Calculated properties

Co2FeNb3Te6 (P31m) by r2SCAN+rVV10 → magnetic moment per formula unit 0.00 μB
monoclinic Cs<sub>3</sub>GeTe<sub>3</sub> (C2/c, #15) by r2SCAN+rVV10 → magnetic moment per formula unit 0.00 μB
zircon-type CeVO<sub>4</sub> by LDA → magnetic moment per formula unit 1.00 μB
monoclinic Sr<sub>2</sub>P<sub>2</sub>Se<sub>6</sub> (P2<sub>1</sub>/c, #14) by r2SCAN → magnetic moment per formula unit 0.00 μB
monoclinic NiTc<sub>2</sub>O<sub>8</sub> (C2/m, #12) by r2SCAN+U+rVV10 → magnetic moment per formula unit 0.00 μB
monoclinic Rb<sub>2</sub>ReO<sub>4</sub> (C2/m, #12) by r2SCAN → magnetic moment per formula unit 0.00 μB
elpasolite BiNaRb₂F₆ by r2SCAN → magnetic moment per formula unit 0.00 μB
Ni2Se (P4/nmm) by r2SCAN → magnetic moment per formula unit 0.00 μB
hexagonal TiZnSn (P6<sub>3</sub>/mmc, #194) by LDA → magnetic moment per formula unit 0.37 μB
monoclinic NiWO<sub>4</sub> (P2/c, #13) by BLYP+U (remark: not the ground state) → magnetic moment per formula unit 2.00 μB
tetragonal CoPdZrO<sub>6</sub> (P4<sub>2</sub>nm, #102) by r2SCAN+U → magnetic moment per formula unit 0.00 μB
trigonal Ir<sub>2</sub>Ni (P-3m1, #164) by HISS (remark: other calculations of this phase find no net moment) → magnetic moment per formula unit 1.10 μB
monoclinic CsRb<sub>2</sub>BP<sub>2</sub> (C2/c, #15) by r2SCAN+rVV10 → magnetic moment per formula unit 0.00 μB
ilmenite KSbO<sub>3</sub> by r2SCAN → magnetic moment per formula unit 0.00 μB
monoclinic Ac<sub>2</sub>AsN (P2<sub>1</sub>/m, #11) by r2SCAN → magnetic moment per formula unit 0.00 μB
cubic Os<sub>4</sub>HgSb<sub>12</sub> (Im-3, #204) by r2SCAN → magnetic moment per formula unit 0.00 μB
orthorhombic CoMnSe<sub>3</sub> (Pmn2<sub>1</sub>, #31) by r2SCAN+rVV10 (remark: the magnetic order is undecided) → magnetic moment per formula unit 0.88 μB
Ti2CrIr5 (Pbam) by r2SCAN → magnetic moment per formula unit 3.01 μB
monoclinic SbAs<sub>3</sub>TeS<sub>5</sub> (P2<sub>1</sub>, #4) by r2SCAN+D4 → magnetic moment per formula unit 0.00 μB
tetragonal NaLiZn<sub>4</sub>In<sub>2</sub>Te<sub>8</sub> (P-42m, #111) by HSE06 → magnetic moment per formula unit 0.00 μB
orthorhombic CsNiF<sub>5</sub> (Immm, #71) by r2SCAN+rVV10 (remark: the magnetic order is undecided) → magnetic moment per formula unit 0.6 μB
tetragonal Ta<sub>4</sub>MnSi<sub>3</sub> (I4/mcm, #140) by r2SCAN → magnetic moment per formula unit 0.00 μB
monoclinic PbNiPdF<sub>6</sub> (P2<sub>1</sub>, #4) by r2SCAN+U → magnetic moment per formula unit 0.00 μB
titanite (CaTiSiO<sub>5</sub>) (C2/c, #15) by r2SCAN → magnetic moment per formula unit 0.00 μB
tetragonal Co<sub>2</sub>RhGa<sub>4</sub> (I4/mmm, #139) by r2SCAN → magnetic moment per formula unit 0.00 μB
CaPtCd2 (Pnma) by r2SCAN → magnetic moment per formula unit 0.00 μB
trigonal NbRh<sub>3</sub>Pd<sub>2</sub> (P-3m1, #164) by r2SCAN → magnetic moment per formula unit 0.00 μB
monoclinic Hg<sub>2</sub>CdTe<sub>3</sub> (Cc, #9) by r2SCAN+rVV10 → magnetic moment per formula unit 0.00 μB
monoclinic MnIr<sub>5</sub> (P2/m, #10) by TASK (remark: other calculations of this phase find no net moment) → magnetic moment per formula unit 3.36 μB
Sc3Ru2Fe (Cmmm) by r2SCAN (remark: another spin order may be lower) → magnetic moment per formula unit 2.10 μB
rhombohedral RbAmO<sub>2</sub>F<sub>2</sub> (R-3m, #166) by r2SCAN (remark: another spin order may be lower) → magnetic moment per formula unit 4.00 μB
tetragonal Tl<sub>2</sub>CdGeTe<sub>4</sub> (I-42m, #121) by HSEsol → magnetic moment per formula unit 0.00 μB